* Ca2PbO4 (Fd-3m, cubic): DFT-r2SCAN volume of the conventional unit cell (Z = 8) 846.2 Å³
* TiAlSi (Cmcm): r2SCAN+SOC volume of the conventional unit cell 178.4 Å³, number of atoms in the cell 12
* YScAlIn3Te6 (C2, monoclinic): DFT-PBEsol volume of the conventional unit cell 709.4 Å³, number of atoms in the cell 24
* Mn2HfWO8 (Cmmm, orthorhombic): DFT-PBEsol volume of the conventional unit cell (Z = 2) 270.1 Å³, volume per atom 11.26 Å³
* Sr2Pd2Mn2Si3Ge (C2, monoclinic): DFT-HSE06 (remark: doubtful) volume of the conventional unit cell 386.5 Å³, number of atoms in the cell 20
* Rb2(OH)2·H2O (Imm2, orthorhombic): r2SCAN+rVV10 volume of the conventional unit cell (18 atoms) 244.8 Å³
* TiNbC2 (R-3m): DFT-PBE volume of the conventional unit cell (hexagonal axes, Z = 3) 129.5 Å³, volume per atom 10.79 Å³
* Ti3AlN4 (C2/m, monoclinic): DFT-PBE volume of the conventional unit cell (Z = 2) 149.5 Å³, volume per atom 9.345 Å³
* La2Si3O9 (C2/m, monoclinic): DFT-r2SCAN volume of the conventional unit cell (56 atoms) 628.3 Å³
* MgLaCoAl2 (P4/mmm, tetragonal): DFT-PBEsol volume of the conventional unit cell (5 atoms) 98.01 Å³, volume per atom 19.60 Å³
* SnSe2 (Fd-3m): DFT (LDA) volume of the conventional unit cell 1248 Å³, number of formula units Z 16
* Bi2TaNbO8 (C2, monoclinic): SevenNet-0 (machine-learned potential) volume of the conventional unit cell (24 atoms) 327.0 Å³, volume per atom 13.63 Å³
* Co4AgNiAl2 (Cmmm, orthorhombic): DFT-PBEsol volume of the conventional unit cell (Z = 2) 189.1 Å³, volume per atom 11.82 Å³
* ScRhSnAl4 (P4/mmm, tetragonal): HISS volume of the conventional unit cell 123.5 Å³, number of formula units Z 1
* TaTiC2 (R-3m, rhombohedral): LAK volume of the conventional unit cell (hexagonal axes) 130.6 Å³, number of formula units Z 3
* CeIr3 (R-3m, rhombohedral): PET-OMat-S (machine-learned potential) volume of the conventional unit cell (hexagonal axes) 650.5 Å³, number of formula units Z 9, volume per atom 18.07 Å³
* Zr2Co3NiSi4 (P-4m2, tetragonal): PET-OMat-S (machine-learned potential) volume of the conventional unit cell (10 atoms) 136.1 Å³, volume per atom 13.61 Å³
* Sr2ZrSnO6 (Amm2, orthorhombic): MACE-MPA-0 (machine-learned potential) volume of the conventional unit cell 286.9 Å³, number of formula units Z 2, volume per atom 14.34 Å³
* Ga8N5P3 (P3m1): r2SCAN+D3(BJ) volume of the conventional unit cell (Z = 1) 264.9 Å³
* MoW3O6 (R3): DFT-PBEsol volume of the conventional unit cell (hexagonal axes) 312.9 Å³, number of formula units Z 3
* MgCdS2 (P-4m2, tetragonal): DFT-PBEsol volume of the conventional unit cell 188.8 Å³, number of formula units Z 2, volume per atom 23.60 Å³
* ZrNbO4F (P2221, orthorhombic): SevenNet-l3i5 (machine-learned potential) volume of the conventional unit cell 195.4 Å³, number of atoms in the cell 14, volume per atom 13.96 Å³
* SiGe (P-3m1): DFT-PBEsol volume of the conventional unit cell (12 atoms) 257.2 Å³
* Ca2Ru2Si2B (C2/m, monoclinic): DFT-r2SCAN volume of the conventional unit cell 248.9 Å³, number of atoms in the cell 14
* Cd2OSe (I-42d, tetragonal): DFT-r2SCAN volume of the conventional unit cell 344.9 Å³, number of atoms in the cell 16
* YAl2CNO (R-3m): DFT-r2SCAN volume of the conventional unit cell (hexagonal axes, Z = 6) 439.4 Å³, volume per atom 12.21 Å³
* ScSnSbTe4 (R3m, rhombohedral): SCAN+rVV10 volume of the conventional unit cell (hexagonal axes, Z = 3) 658.2 Å³
* InAl3N4 (P3m1, trigonal): DFT-r2SCAN volume of the conventional unit cell (8 atoms) 92.98 Å³
* Sr2BaAl (P4mm, tetragonal): DFT (LDA) volume of the conventional unit cell (4 atoms) 160.2 Å³
* YScN2 (P4/mmm, tetragonal): PET-MAD-S 1.6 (machine-learned potential) volume of the conventional unit cell (4 atoms) 52.58 Å³, volume per atom 13.14 Å³
* SrHg2Sn2 (P21/m, monoclinic): r2SCAN+SOC volume of the conventional unit cell 282.4 Å³, number of formula units Z 2
* In3Sn4P3S4 (P1, triclinic): r2SCAN+rVV10 volume of the conventional unit cell 1047 Å³, number of formula units Z 3, volume per atom 24.93 Å³